{"compound": "Zn(BF4)2", "space_group": "C2/m", "method": "HSE06 hybrid DFT", "calculated Eg^dir [eV]": 9.02, "bandgap calculated with spin–orbit coupling (SOC) [eV]": 9.02}
{"compound": "hexagonal gallium nitride", "system": "H-vacancy pair (H(i)–V(N))", "method": "HSE06 hybrid DFT", "remark": "the atom fills the vacancy", "metastable (2+/+) double donor level above the valence band [eV]": 2.51, "metastable (2+/+) double donor level below the conduction band [eV]": 0.68}
{"compound": "wurtzite cadmium telluride", "space_group": "No. 186", "method": "a fit to the RPA's screening (on r²SCAN's bands)", "inverse range of the dielectric screening [Å⁻¹]": 1.13}
{"compound": "Re4O9Cl8", "space_group": "No. 2", "method": "r²SCAN+rVV10 shifted to the HSE06 gap", "E_onset (direct absorption, α = 10/μm) [eV]": 1.65, "limiting efficiency of a 0.5-micrometre-thick solar cell based on the direct absorption spectrum [%]": 23.1}
{"compound": "Pd3CuAl", "space_group": "No. 63", "method": "r2SCAN meta-GGA", "absorptive part ε2 of the interband dielectric function averaged from 800 to 2500 nm": 34}
{"compound": "CrSnSbO6", "space_group": "P42nm", "method": "r²SCAN+U", "mn* parallel to the (001) plane [m_e]": 0.36, "electron effective mass along the c axis [m_e]": 0.34}
{"compound": "Sn3O4", "space_group": "P21/c", "system": "Pt substituting for Sn (6-fold site), 1 in 12", "method": "r²SCAN+rVV10", "energy of substitution [eV]": 4.05}
{"compound": "V3NiRu2", "space_group": "No. 65", "method": "r2SCAN meta-GGA", "DOS(EF) [per eV per atom]": 0.73}
{"compound": "MgZnSeS", "space_group": "P3m1", "method": "r2SCAN meta-GGA", "average Bader volume per Mg atom [Å3]": 6.4, "average Bader volume per Zn atom [Å3]": 14.3, "average Bader volume per Se atom [Å3]": 34.7, "average Bader volume per S atom [Å3]": 35.8}
{"compound": "LiC2O2", "space_group": "No. 12", "system": "C-site vacancy (V(C)), Wyckoff position 4i (0.36, 0, 0.33)", "method": "r²SCAN with HSE06 band edges", "remark": "further charges may be stable", "zero-phonon energy for hole capture at a centre of charge -1 [eV]": 2.84, "Franck–Condon shift for hole capture at charge -1 [eV]": 1.74, "⟨ħω⟩ (h⁺ capture, initial q = -1) [meV]": 68, "lower bound on the Huang–Rhys factor S for hole capture in charge state -1": 25.6, "classical hole capture barrier (q = -1) [eV]": 0.18, "PL band maximum ħω_max for radiative capture of a VBM hole in charge state -1 [eV]": 1.11}
{"compound": "Y3FeAl3Si2", "space_group": "No. 189", "method": "r2SCAN meta-GGA", "magnetic moment per atom [μB per atom]": 0.00}
{"compound": "CeCm4O10", "space_group": "I4/mmm", "method": "r2SCAN meta-GGA", "formation energy with SOC [eV per atom]": -3.203, "density of states at the Fermi energy including spin-orbit interaction [per eV per atom]": 0.48}
{"compound": "Sc2MgGa2", "space_group": "P4/mbm", "method": "r2SCAN meta-GGA", "shortest Ga–Ga bond length [Å]": 2.51, "nearest-neighbour bond length d(Sc–Ga) [Å]": 2.82, "nearest-neighbour bond length d(Mg–Ga) [Å]": 2.84}
{"compound": "ZnHfN2", "space_group": "R-3m", "method": "r2SCAN meta-GGA", "mh (∥ ab) [m_e]": 0.53, "mh* along c [m_e]": 0.93}
{"compound": "YSb3Te6", "space_group": "P21/m", "method": "r2SCAN meta-GGA", "modulus of rigidity [GPa]": 10, "tensile modulus [GPa]": 26}
{"compound": "ScHf3Mn8", "space_group": "No. 8", "method": "r2SCAN meta-GGA", "absolute value of the spin moment μS at the Mn site (SOC included) [Bohr magnetons]": 3.11, "net spin moment with SOC [μB per formula unit]": 4.67}